Computed values

IrInO4 (P21/c) by r2SCAN -> energy of formation -1.21 eV/atom
Fe2GeO4 (Fd-3m) by PBE -> energy of formation -1.23 eV/atom
LiAsI4 (C2/c) by r2SCAN+rVV10 -> energy of formation -0.56 eV/atom
BaZnIn3 (I-4m2, #119) by OFR2 (remark: doubtful: it includes the strain energy of another functional's geometry) -> energy of formation -0.40 eV/atom